Crystal, Symmetry, Theory, Result
RhPt2B, Pmmn, HSE12s, average DOS within approximately ±0.4 eV of the Fermi level 0.470 states/eV per atom
Mg-Sc-Pd-Zn compound MgScPdZn, "Imm2, #44", PBEsol, average DOS within approximately ±0.4 eV of the Fermi level 0.581 states/eV per atom; ΔE_mix vs. Fm-3m Sc2PdZn and Fm-3m Mg2PdZn -36.16 meV/atom